compound  symmetry  functional  result
GaRu$_4$Ta$_3$  P4/mmm  DFT-r2SCAN  ε″ (interband, 3 eV) 28; ε″ (interband, 5 eV) 15
BiAuPd$_4$  C2/m  DFT-r2SCAN  ε″ (interband, 3 eV) 11; ε″ (interband, 5 eV) 6.6
Rh$_3$MgB  Imm2  DFT-r2SCAN  ε″ (interband, 3 eV) 11; ε″ (interband, 5 eV) 5.9
Ni$_3$Hf  R$\bar{3}$m  DFT-r2SCAN  ε″ (interband, 3 eV) 20; ε″ (interband, 5 eV) 9.3
Ga$_2$PdNb  P4/mmm  DFT-r2SCAN  ε″ (interband, 0.5 eV) 29; ε″ (interband, 0.75 eV) 34; ε″ (interband, 1 eV) 34; ε″ (interband, 1.25 eV) 29; ε″ (interband, 1.5 eV) 25; ε″ (interband, 2 eV) 19
Al$_3$InZr$_{12}$  P4/mmm  DFT-r2SCAN  ε″ (interband, 0.5 eV) 72; ε″ (interband, 0.75 eV) 64; ε″ (interband, 1 eV) 51; ε″ (interband, 1.25 eV) 38; ε″ (interband, 1.5 eV) 31; ε″ (interband, 2 eV) 21
Al$_4$RhY  Cmcm  DFT-r2SCAN  ε″ (interband, 3 eV) 14; ε″ (interband, 5 eV) 7.8
PtLa$_5$Sb$_2$  Pbam  r²SCAN+rVV10  ε″ (interband, 3 eV) 9.2; ε″ (interband, 5 eV) 8.7
VPd3Pt2  Cmmm  DFT-r2SCAN  ε″ (interband, 0.5 eV) 95; ε″ (interband, 0.75 eV) 82; ε″ (interband, 1 eV) 62; ε″ (interband, 1.25 eV) 50; ε″ (interband, 1.5 eV) 40; ε″ (interband, 2 eV) 34
GaIrNiHf  F$\bar{4}$3m  DFT-r2SCAN  ε″ (interband, 3 eV) 16; ε″ (interband, 5 eV) 16
SnNbHf  I4mm  DFT-r2SCAN  ε″ (interband, 0.5 eV) 35; ε″ (interband, 0.75 eV) 32; ε″ (interband, 1 eV) 33; ε″ (interband, 1.25 eV) 35; ε″ (interband, 1.5 eV) 28; ε″ (interband, 2 eV) 23
Ni$_2$Ce$_3$B$_2$N$_3$  I4/mmm  DFT-r2SCAN  ε″ (interband, 0.5 eV) 43; ε″ (interband, 0.75 eV) 31; ε″ (interband, 1 eV) 24; ε″ (interband, 1.25 eV) 18; ε″ (interband, 1.5 eV) 13; ε″ (interband, 2 eV) 11
Ag$_5$Sb$_4$  I4/mmm  DFT-r2SCAN  ε″ (interband, 3 eV) 13; ε″ (interband, 5 eV) 4.9
La2YIn  P4/mmm  DFT-r2SCAN  ε″ (interband, 0.5 eV) 66; ε″ (interband, 0.75 eV) 45; ε″ (interband, 1 eV) 38; ε″ (interband, 1.25 eV) 42; ε″ (interband, 1.5 eV) 34; ε″ (interband, 2 eV) 18
BaCu2  I41/amd  DFT-r2SCAN  ε″ (interband, 3 eV) 8.2; ε″ (interband, 5 eV) 3.2
Ga$_4$InAu  C2/m  DFT-r2SCAN  ε″ (interband, 3 eV) 10; ε″ (interband, 5 eV) 2.4
IrRh$_2$ZrB  P4/mmm  DFT-r2SCAN  ε″ (interband, 0.5 eV) 22; ε″ (interband, 0.75 eV) 29; ε″ (interband, 1 eV) 33; ε″ (interband, 1.25 eV) 40; ε″ (interband, 1.5 eV) 24; ε″ (interband, 2 eV) 12
Al$_8$W$_3$  C2/m  DFT-r2SCAN  ε″ (interband, 3 eV) 21; ε″ (interband, 5 eV) 16
SnAl$_4$Y  F$\bar{4}$3m  DFT-r2SCAN  ε″ (interband, 3 eV) 16; ε″ (interband, 5 eV) 4.6
NbSe$_2$S  P2$_1$/m  r²SCAN+rVV10  ε″ (interband, 0.5 eV) 23; ε″ (interband, 0.75 eV) 11; ε″ (interband, 1 eV) 7.8; ε″ (interband, 1.25 eV) 4.9; ε″ (interband, 1.5 eV) 4.0; ε″ (interband, 2 eV) 5.7
Cu$_3$Zr$_2$Sc$_3$  Immm  DFT-r2SCAN  ε″ (interband, 0.5 eV) 78; ε″ (interband, 0.75 eV) 48; ε″ (interband, 1 eV) 35; ε″ (interband, 1.25 eV) 24; ε″ (interband, 1.5 eV) 21; ε″ (interband, 2 eV) 17
Sc$_6$C$_2$PS$_3$  C2/m  DFT-r2SCAN  ε″ (interband, 0.5 eV) 3.7; ε″ (interband, 0.75 eV) 0.94; ε″ (interband, 1 eV) 0.34; ε″ (interband, 1.25 eV) 0.15; ε″ (interband, 1.5 eV) 0.12; ε″ (interband, 2 eV) 7.0
CsPo$_2$O$_6$  Fd$\bar{3}$m  DFT-r2SCAN  ε″ (interband, 0.5 eV) 16; ε″ (interband, 0.75 eV) 20; ε″ (interband, 1 eV) 8.7; ε″ (interband, 1.25 eV) 2.8; ε″ (interband, 1.5 eV) 1.3; ε″ (interband, 2 eV) 0.76
Ti10AuSb5  I422  DFT-r2SCAN  ε″ (interband, 0.5 eV) 66; ε″ (interband, 0.75 eV) 50; ε″ (interband, 1 eV) 37; ε″ (interband, 1.25 eV) 32; ε″ (interband, 1.5 eV) 22; ε″ (interband, 2 eV) 13